| formula | space group | system | functional | result |
|---|---|---|---|---|
| MgNiP2O7 | C2 | sulfur incorporated on the oxygen sublattice (site 1 of 4), site fraction 1/21 | PBEsol+DMFT | largest persistent d-electron local moment in the paramagnet 1.894 Bohr magnetons; maximum equal-time d-shell moment 1.922 Bohr magnetons |
| NiO | R-3m | [11-20] axis strained uniaxially by -0.75% | PBEsol+DMFT | largest persistent d-electron local moment in the paramagnet 1.877 Bohr magnetons; maximum equal-time d-shell moment 1.908 Bohr magnetons |
| RuIn3 | P4_2/mnm | biaxially strained by +1% in the (110) plane | PBEsol+DMFT | largest persistent d-electron local moment in the paramagnet 0.040 Bohr magnetons; maximum equal-time d-shell moment 1.451 Bohr magnetons |
| Co3CuAl2 | P4mm | biaxially strained by +3% in the (001) plane | PBEsol+DMFT | largest persistent d-electron local moment in the paramagnet 0.674 Bohr magnetons; maximum equal-time d-shell moment 1.510 Bohr magnetons; quasiparticle mass enhancement 2.150 |
| TaRuCoAl | Pmmm | - | PBEsol+DMFT | largest persistent d-electron local moment in the paramagnet 0.438 Bohr magnetons; maximum equal-time d-shell moment 1.454 Bohr magnetons; quasiparticle mass enhancement 1.529 |
| MnPt8 | I4/mmm | +4.5% shear strain between [100] and [001] | PBEsol+DMFT | largest persistent d-electron local moment in the paramagnet 3.956 Bohr magnetons; maximum equal-time d-shell moment 4.062 Bohr magnetons |
| MgLuNi2P2 | P-3m1 | - | PBEsol+DMFT | largest persistent d-electron local moment in the paramagnet 0.049 Bohr magnetons; maximum equal-time d-shell moment 0.934 Bohr magnetons; quasiparticle mass enhancement 1.168 |
| Mn3CoGa4 | P4/mmm | +1% biaxial strain in the (110) plane | PBEsol+DMFT | largest persistent d-electron local moment in the paramagnet 2.676 Bohr magnetons; maximum equal-time d-shell moment 3.059 Bohr magnetons |